formula & symmetry & case & theory & result \\
\hline
Ca$_{3}$BiTe & Cmce & T = 600 K & r²SCAN+rVV10 & size of cubic forces relative to harmonic forces in per cent for classical thermal motion 27; percentage of the inverse lifetime of heat-carrying phonons due to four-phonon collisions 9; Wigner coherence term as a percentage of total κ$_{L}$ 27 \\
SrCa$_{5}$Se$_{6}$ & C2/m & T = 300 K & r²SCAN+rVV10 & size of cubic forces relative to harmonic forces in per cent for classical thermal motion 18; percentage of the inverse lifetime of heat-carrying phonons due to four-phonon collisions 9 \\
K$_{2}$Mo$_{2}$O$_{7}$ & P$\bar{1}$ & T = 300 K & r²SCAN & size of cubic forces relative to harmonic forces in per cent for classical thermal motion 15; percentage of the inverse lifetime of heat-carrying phonons due to four-phonon collisions 22; Wigner coherence term as a percentage of total κ$_{L}$ 38 \\
Al6Ge5 & R-3c & at 300 K & r²SCAN & size of cubic forces relative to harmonic forces in per cent for classical thermal motion 21; percentage of the inverse lifetime of heat-carrying phonons due to four-phonon collisions 9; Wigner coherence term as a percentage of total κ$_{L}$ 4 \\